Calculated properties

formula & symmetry & method & result \\
\hline
PtGaO$_{4}$ & I4$_{1}$md & DFT (r2SCAN) & √⟨u²⟩ per Cartesian component for Pt at 298 K 0.046 Å; √⟨u²⟩ per Cartesian component for Ga at 298 K 0.062 Å; √⟨u²⟩ per Cartesian component for O at 298 K 0.070 Å \\
Ba$_{2}$MgSb$_{2}$ & Ibam & r2SCAN+rVV10 & √⟨u²⟩ per Cartesian component for Ba at 298 K 0.124 Å; √⟨u²⟩ per Cartesian component for Mg at 298 K 0.117 Å; √⟨u²⟩ per Cartesian component for Sb at 298 K 0.116 Å \\
Ca3Te2S & P-3m1 & r2SCAN+rVV10 & √⟨u²⟩ per Cartesian component for Ca at 298 K 0.102 Å; √⟨u²⟩ per Cartesian component for Te at 298 K 0.095 Å; √⟨u²⟩ per Cartesian component for S at 298 K 0.096 Å \\
BT2 & Pnma & DFT (r2SCAN) & √⟨u²⟩ per Cartesian component for Ba at 298 K 0.088 Å; √⟨u²⟩ per Cartesian component for Ti at 298 K 0.067 Å; √⟨u²⟩ per Cartesian component for O at 298 K 0.088 Å \\
ordered Rb0.5Li0.5NH2 & Pnma, No. 62 & r2SCAN+rVV10 & √⟨u²⟩ per Cartesian component for Rb at 298 K 0.144 Å; √⟨u²⟩ per Cartesian component for Li at 298 K 0.132 Å; √⟨u²⟩ per Cartesian component for N at 298 K 0.137 Å; √⟨u²⟩ per Cartesian component for H at 298 K 0.228 Å \\
full-Heusler Sr$_{2}$AuBi & - & r2SCAN+rVV10 & √⟨u²⟩ per Cartesian component for Sr at 298 K 0.116 Å; √⟨u²⟩ per Cartesian component for Au at 298 K 0.188 Å; √⟨u²⟩ per Cartesian component for Bi at 298 K 0.110 Å \\
LiMnSb & P4/nmm & DFT (r2SCAN) & √⟨u²⟩ per Cartesian component for Li at 298 K 0.146 Å; √⟨u²⟩ per Cartesian component for Mn at 298 K 0.112 Å; √⟨u²⟩ per Cartesian component for Sb at 298 K 0.104 Å \\
CH$_{5}$ClNO$_{3}$PZn & P2$_{1}$/c & r2SCAN+rVV10 & √⟨u²⟩ per Cartesian component for N at 298 K 0.140 Å; √⟨u²⟩ per Cartesian component for H at 298 K 0.206 Å; √⟨u²⟩ per Cartesian component for Zn at 298 K 0.122 Å; √⟨u²⟩ per Cartesian component for C at 298 K 0.127 Å; √⟨u²⟩ per Cartesian component for P at 298 K 0.108 Å; √⟨u²⟩ per Cartesian component for O at 298 K 0.140 Å \\
La$_{2}$SF$_{4}$ & R$\bar{3}$m & DFT (r2SCAN) & √⟨u²⟩ per Cartesian component for La at 298 K 0.076 Å; √⟨u²⟩ per Cartesian component for S at 298 K 0.095 Å; √⟨u²⟩ per Cartesian component for F at 298 K 0.108 Å \\
CaZn$_{2}$N$_{2}$ & P$\bar{3}$m1 & DFT (r2SCAN) & √⟨u²⟩ per Cartesian component for Ca at 298 K 0.074 Å; √⟨u²⟩ per Cartesian component for Zn at 298 K 0.077 Å; √⟨u²⟩ per Cartesian component for N at 298 K 0.072 Å \\
IrGe & Pnma & DFT (r2SCAN) & √⟨u²⟩ per Cartesian component for Ir at 298 K 0.074 Å; √⟨u²⟩ per Cartesian component for Ge at 298 K 0.073 Å \\
X2-yttrium oxyorthosilicate & C2/c & DFT (r2SCAN) & √⟨u²⟩ per Cartesian component for Y at 298 K 0.070 Å; √⟨u²⟩ per Cartesian component for Si at 298 K 0.064 Å; √⟨u²⟩ per Cartesian component for O at 298 K 0.088 Å \\